Computed values

Crystal; Symmetry; Functional; Result
BaSr2Al2; Cmc21; r2SCAN+rVV10; "shear modulus 10.3 GPa; Young's modulus 26.2 GPa; Poisson ratio 0.28; density 3.03 g/cm³; hydrostatic bulk modulus 18.9 GPa; universal anisotropy index 1.0"
GdWO4I; C2/m; r2SCAN meta-GGA; "hole mass (along c) 0.23 m_e; hole mass (normal to the bc plane) 25 m_e"